DFT results

* RbTl3Sr8BiNb11O40 (Pm): r²SCANh total magnetic moment 0.00 μB/formula unit
* NiVO3F2 (Cmcm): r²SCAN (remark: another spin order may be lower) total magnetic moment 3.00 μB/formula unit
* MnFe3B4 (Pm): revPBE total magnetic moment 5.59 μB/formula unit
* LiRhIrGa4 (P4/mmm): r²SCAN total magnetic moment 0.00 μB/formula unit
* InI2Br (C2/m): r²SCAN+rVV10 total magnetic moment 0.00 μB/formula unit
* CaY7Si3O16(AsO4) (P1): r²SCAN total magnetic moment 0.00 μB/formula unit
* NiGeSi3B28As30 (Cm): r²SCAN total magnetic moment 0.00 μB/formula unit
* CaCrRh2 (P4/mmm): WC (remark: another spin order may be lower) total magnetic moment 2.01 μB/formula unit